Simulation summary

We ran PET-OMat-S (machine-learned potential) on CsInTe3 (P21/c) and found that its unit cell volume is 927.4 Å³, its number of formula units Z is 4 and its volume per atom is 46.37 Å³.
When Zn4W4Mo3N14 (P-6m2, #187) is calculated with r²SCAN, the unit cell volume is 242.0 Å³ and the number of formula units Z is 1.